At the r2SCAN level, CoAgSnGe2 (P1) shows a ΔE_f of 0.05 eV atom⁻¹.
At the r²SCAN+rVV10 level, C12H13CdNO6S2 (P2_1) shows a C 2p orbital occupancy per atom of 2.7, a C 2p-band center vs. VBM (occupied states) of -4.71 eV, an O 2p orbital occupancy per atom of 4.8, an O 2p-band center vs. VBM (occupied states) of -3.48 eV, a S 3p orbital occupancy per atom of 2.7 and a S 3p-band center vs. VBM (occupied states) of -3.76 eV.
According to HSE06, BaSrAgBi (F-43m) (+4.5% biaxial strain in the (111) plane, other dimensions held) (remark: without LO-TO splitting) has a highest phonon wavenumber at q = 0 (without LO–TO splitting) of 91 cm^-1.
According to r2SCAN, elpasolite InNaCs2F6 (calculated at 300 K) has a percentage ratio of third-order to harmonic forces under classical thermal sampling of 27, a Γ_4ph as a percentage of Γ_total for heat-carrying phonons of 13 and a percentage of κ_lat carried by phonon coherences of 12.
At the r2SCAN level, AgPd12Fe3 (P4/mmm) shows a 3d-projected local density of states at the Fermi level per eV per iron atom of 0.41, a 4d-projected local density of states at the Fermi level per eV per palladium atom of 0.65 and a 4d-projected local density of states at the Fermi level per eV per silver atom of 0.11.
According to PBEsol, SnTaTi2 (Ama2) has a lowest ω_opt(Γ) (< 0 if imaginary) of 70.39 cm^-1.
At the optB88-vdW level, the (10-10) facet of IrLaSb (P-62m) (12.9 Å thick) shows a work function of 2.38 eV.
According to HSE06, a Ni-for-Hf substitution in t-HfO2 (remark: further charges may be stable) has a 0–0 transition energy for electron capture starting from charge state -1 of 4.72 eV, a d_FC (electron capture, initial charge state -1) of 1.17 eV, a mean phonon energy ħω for electron capture at q = -1 of 61 meV, a classical activation energy for non-radiative electron capture by a centre of charge -1 of 2.71 eV, a photoluminescence peak energy for radiative recombination of a conduction-band electron with the defect in charge state -1 of 3.56 eV and an emission bandwidth at 300 K for electron capture by a center of charge -1 of 0.69 eV.